Calculations on the (010) surface plane of indium gallium aluminum arsenide In$_2$GaAlAs$_4$ (#8) (10.4 Å thin film) with r²SCAN yield a calculated minimum direct band gap of 1.334 eV.

Calculations on the scandium tantalum oxide ScTaO$_4$ (#4) with GW (G0W0@PBE) yield a calculated minimum direct band gap of 4.617 eV.